Calculated properties

* Mg$_{4}$STe$_{3}$ (P3m1): PET-OMat-S (machine-learned potential) unit-cell volume 251.2 Å³, number of formula units Z 1
* KScHf$_{2}$O$_{6}$ (Amm2): MACE-MPA-0 (machine-learned potential) unit-cell volume 281.3 Å³, number of atoms in the cell 20, volume per atom 14.07 Å³
* AgPdCuSn (I$\bar{4}$m2): DFT (LDA) unit-cell volume (Z = 2) 122.6 Å³
* SnGeSi (Cm): DFT-HSE06 unit-cell volume 305.5 Å³, number of atoms in the cell 12
* V$_{3}$GeN (Cmcm): DFT-PBEsol unit-cell volume (Z = 4) 230.7 Å³, volume per atom 11.53 Å³
* Hf2TiMoN2 (Amm2): DFT-r2SCAN unit-cell volume (12 atoms) 164.6 Å³, volume per atom 13.72 Å³
* Bi$_{2}$I$_{4}$O$_{13}$ (P2$_{1}$2$_{1}$2$_{1}$): vdW-DF2 unit-cell volume (76 atoms) 1316 Å³
* beta-silver mercury iodide: r2SCAN+rVV10 unit-cell volume 508.6 Å³, number of atoms in the cell 14, volume per atom 36.33 Å³
* TaRhSi (Pnma): DFT-r2SCAN unit-cell volume 173.9 Å³, number of formula units Z 4
* SrBiAs (Cmcm): DFT-PBEsol unit-cell volume (12 atoms) 354.0 Å³
* Mg$_{2}$CdZn$_{3}$O$_{6}$ (R3): DFT-r2SCAN unit-cell volume (hexagonal axes, 36 atoms) 448.0 Å³
* Ti$_{2}$ZnSn (I4/mmm): MACE-MPA-0 (machine-learned potential) unit-cell volume 137.7 Å³, number of atoms in the cell 8, volume per atom 17.21 Å³
* InCuGa$_{2}$Te$_{4}$ (I$\bar{4}$2m): DFT-r2SCAN unit-cell volume (Z = 2) 503.1 Å³, volume per atom 31.45 Å³
* rock-salt germanium selenide (Fm$\bar{3}$m): rev-vdW-DF2 unit-cell volume 178.1 Å³, number of formula units Z 4, volume per atom 22.27 Å³
* In$_{3}$Ga$_{2}$P$_{4}$Sb (Cm): MACE-MPA-0 (machine-learned potential) unit-cell volume 518.3 Å³, number of formula units Z 2
* AgBiO$_{2}$ (R$\bar{3}$m): DFT-r2SCAN unit-cell volume (hexagonal axes, 12 atoms) 220.4 Å³